DFT results

band alignment in G0W0 (on r²SCAN's bands) gives ordered Hg$_{0.25}$Cd$_{0.75}$Se(110) (P$\bar{4}$3m, No. 215) a surface ionisation energy by G0W0 of 6.61 eV and a surface electron affinity by G0W0 of 5.47 eV. band alignment in G0W0 (on r²SCAN's bands) gives zircon-type TbAsO$_4$(100) (remark: 4f levels left out) a surface ionisation energy by G0W0 of 9.80 eV and a surface electron affinity by G0W0 at the most stable face of 2.58 eV. band alignment in G0W0 (on r²SCAN's bands) gives U$_3$V$_2$O$_{11}$(SeO$_4$)$_3$(100) (C2, No. 5) a surface ionisation energy by G0W0 of 8.38 eV and a surface electron affinity by G0W0 of 4.22 eV.